DFT results

r2SCAN predicts that VFe [Pm-3m] has a cell volume (Z = 1) of 25.28 Å³ and a volume per atom of 12.64 Å³. PBEsol gives SmSF [P4/nmm] a cell volume V of 101.5 Å³ and a number of atoms in the cell of 6. MACE-MPA-0+D3(BJ) (machine-learned potential) predicts that ordered Ge$_{0.5}$Si$_{0.5}$O$_2$ [I-4] has a volume of the conventional unit cell of 185.0 Å³, a number of atoms in the cell of 12 and a volume per atom of 15.42 Å³. r2SCAN predicts that Nb2Co5NiAl4 [I4/mmm] has a unit cell volume of 292.5 Å³ and a number of formula units Z of 2. AM05 predicts that Fe$_3$Si [Fm-3m] has a unit cell volume (16 atoms) of 168.7 Å³. AM05 gives Cd3Hg3S3TeSe2 [P31m] a volume of the unit cell of 329.9 Å³ and a number of formula units Z of 1. PET-OMAD-S (machine-learned potential) predicts that Au3NbSe4 [P-43m] has a conventional cell volume (Z = 1) of 219.7 Å³ and a volume per atom of 27.46 Å³. AM05 gives PdSn2 [I41/acd] a unit cell volume of 1025 Å³, a number of formula units Z of 16 and a volume per atom of 21.35 Å³. PET-OMat-S (machine-learned potential) predicts that NiFe [P4/mmm] has a unit-cell volume (6 atoms) of 67.40 Å³ and a volume per atom of 11.23 Å³. PET-OMat-S (machine-learned potential) gives Ni$_5$In$_3$ [Cmmm] a unit cell volume (Z = 2) of 229.0 Å³. HSE06 gives RbGaSi7P2 [P21/c] a unit-cell volume of 950.0 Å³ and a number of formula units Z of 4. PET-MAD-S 1.6 (machine-learned potential) gives Cd$_2$ZnS$_2$Se [Cm] a cell volume of 291.6 Å³ and a number of atoms in the cell of 12. BLYP predicts that Ca$_2$Cu$_2$PAs [P-6m2] has a cell volume V of 122.8 Å³, a number of formula units Z of 1 and a volume per atom of 20.47 Å³. CAM-B3LYP gives BaSrCa2Cu2N2 [Amm2] a volume of the unit cell of 367.9 Å³, a number of formula units Z of 2 and a volume per atom of 22.99 Å³. LAK gives laurite (RuS$_2$) a conventional cell volume of 188.3 Å³, a number of formula units Z of 4 and a volume per atom of 15.69 Å³. r2SCAN gives Cu$_3$AgO$_4$ [Fmmm] a unit cell volume (32 atoms) of 373.7 Å³.